First-principles data

1. Rb4Ba2SnP4 (space group #9): HSE06 calculated band-gap energy 1.39 eV
2. Cu2CdSnSe3S (space group #8): HSE06 calculated band-gap energy 0.76 eV
3. Nb2W2Mo3 (space group #12): HSE06 calculated band-gap energy 0.00 eV
4. Ni5CrO4(BO3)2 (space group #26): HSE06 calculated band-gap energy 0.99 eV
5. CaNi2Pd2In6 (space group #38): r²SCAN-L calculated band-gap energy 0.00 eV
6. Sc3IrO6 (space group R-3): r2SCAN calculated band-gap energy 2.51 eV
7. Li2Ag2Al (space group #12): r2SCAN calculated band-gap energy 0.00 eV
8. Rb3CeY2O6 (space group C2/m): r²SCAN+U calculated band-gap energy 0.99 eV
9. La2Se3 (lanthanum(III) selenide) (space group #167): HSE06 calculated band-gap energy 3.12 eV [expt.: La2Se3 (I-43d): band gap 2.3 eV]
10. Sc2BaSnO6 (space group #146), at the lattice parameters of Sc2PbSnO6: HSE06 calculated band-gap energy 4.73 eV
11. Na2SrSe2 (space group #164): HSE06 calculated band-gap energy 3.32 eV
12. BI3 (boron triiodide) (space group #176), at a pressure of 6 GPa: r2SCAN calculated band-gap energy 2.26 eV